{"formula": "Zr2ZnGa3", "sg": "Fmmm", "xc": "r²SCAN", "mean Bader basin volume (Zr) [Å³]": 15.6, "mean Bader basin volume (Zn) [Å³]": 16.3, "mean Bader basin volume (Ga) [Å³]": 18.6}
{"formula": "ordered Hf0.8Zr0.2N", "sg": "I4/m", "xc": "r²SCAN", "elastic constant (C16) [GPa]": 52.6}
{"formula": "Ta3Nb2B6", "sg": "Cmmm", "xc": "r²SCAN", "colour CIELAB (L*)": 77, "colour CIELAB (a*)": 0.00, "colour CIELAB (b*)": 5, "colour CIELAB (C*)": 5}
{"formula": "YNi4Au3O12", "sg": "Im-3", "xc": "HSE", "calculated gap of one spin [eV]": 3.49}